Calculated properties

At the r²SCAN+rVV10 level, CsSc13In12Hf5Se36 in P-1, #2 shows a net moment of 0.00 μB/formula unit.
According to LDA, TiNi4 in R-3m (remark: doubtful; another spin order may be lower) has a net moment of 1.25 μB/formula unit.